Calculated properties

Formula; Space group; Method; Result
C2H4O2N2; P21/c; r2SCAN+rVV10; "field gradient Vzz (C) 3.38 ×10²¹ V/m²; field gradient's asymmetry (C) 0.77; field gradient Vzz (O) -13.3 ×10²¹ V/m²; field gradient's asymmetry (O) 0.49; quadrupole coupling size (O) 8.21 MHz; highest NQR line (O) 2.36 MHz"
ReBa2O3N; Cmcm, #63; r²SCAN; "electrons per atom (filled shells, N 2p) 4.0; band centre from the Fermi level (filled shells, N 2p) -4.97 eV"
Be2ReTa2; P4/mbm, #127; r²SCAN; mean interband ε2 from 800 to 2500 nm 29
OsBa3NaO6; R-3c, #167; r²SCAN; "hole mass (in the ab plane) 16 m_e; hole mass (along c) 14 m_e"